{"compound": "Mg3Na4H10", "space_group": "I4/mmm", "method": "r²SCAN", "K0 [GPa]": 36}
{"compound": "tetragonal InGaAs2(100) [zincblende (110)]/cubic MnO(100) interface", "method": "r2SCAN+rVV10", "ideal work of separation [J/m²]": 0.63, "shortest interfacial contact distance [Å]": 2.24, "interface dipole [eV]": 0.79}